Simulation summary

## orthorhombic N8 Sc7 Y1 (Cmmm)
PBEsol results
cell volume V (32 atoms): 370.7 Å³
volume per atom: 11.59 Å³

## monoclinic SbCH₃Cl₂ (P2₁/m)
r2SCAN+D4 results
unit cell volume (Z = 2): 248.4 Å³

## W2N3 (Cm)
r2SCAN results
volume of the conventional unit cell: 217.4 Å³
number of formula units Z: 4

## monoclinic Pt1 S2 Se2 Ti1 (C2/m)
rVV10 results
unit cell volume (Z = 2): 257.6 Å³
volume per atom: 21.46 Å³